DFT results

1. F-43m AlP(100) on I-42m Cu2ZnGeS4(001): r²SCAN+rVV10 interfacial work of separation 2.01 J/m^2, minimum interfacial distance 2.23 Å, dipole-induced potential shift at the interface 1.17 eV
2. Hf(0001)–HfO2(110) (polar orthorhombic hafnia structure) interface: r²SCAN+rVV10 (remark: this method failed a lab check: a work of adhesion's change between two substrates) interfacial work of separation 2.37 J/m^2, interfacial work of adhesion (bounded above by 2γ of the metal) 2.37 J/m^2, Young's contact angle 84.5 °
3. I4/mcm CuAl2(101) on P42/mnm V8N(210): r²SCAN+rVV10 interfacial work of separation 3.99 J/m^2, minimum interfacial distance 2.45 Å, contact potential difference V_CPD 0.496 eV
4. tetragonal SrNb4O6(001)/tetragonal IrO2(110) interface: r²SCAN+rVV10 interfacial work of separation 2.64 J/m^2, minimum interfacial distance 2.36 Å, contact potential difference V_CPD -3.72 eV
5. cubic Pt(111)/rhombohedral RbYS2(0001) interface, coincidence cell 2: r²SCAN+rVV10 (remark: this method failed a lab check: work of separation) interfacial work of separation 0.525 J/m^2
6. cubic YB6(110)/orthorhombic BaTiO3(010) interface: r²SCAN+rVV10 (remark: this method failed a lab check: work of separation) interfacial work of separation 2.00 J/m^2
7. Cd(0001)–C(110) (diamond structure) interface: r²SCAN+rVV10 (remark: this method failed its lab check) interfacial work of separation 1.59 J/m^2, interfacial work of adhesion (bounded above by 2γ of the metal) 0.92 J/m^2, Young's contact angle 0 °
8. R-3 ZnSnF6(01-12) on Fm-3m K2Pt(110): r²SCAN+rVV10 interfacial work of separation 0.46 J/m^2, minimum interfacial distance 2.51 Å, dipole-induced potential shift at the interface 2.21 eV
9. C2/m TaTe2(20-1) on Fd-3m MgAl2O4(111): r²SCAN+rVV10 (remark: this method failed a lab check: work of separation) interfacial work of separation 0.929 J/m^2
10. In(101) on In2O3(01−12) (corundum structure): r²SCAN+rVV10 (remark: this method failed a lab check: a work of adhesion's change between two substrates) interfacial work of separation 1.24 J/m^2, interfacial work of adhesion (bounded above by 2γ of the metal) 1.03 J/m^2, Young's contact angle 0 °
11. trigonal Ho2O2Se(01-11)/cubic BN(110) interface: r²SCAN+rVV10 interfacial work of separation 0.94 J/m^2, minimum interfacial distance 1.48 Å, dipole-induced potential shift at the interface -1.04 eV
12. orthorhombic WTe2(001)/rhombohedral Sr2NBr(10-14) interface: r²SCAN+rVV10 (remark: this method failed a lab check: work of separation) interfacial work of separation 0.434 J/m^2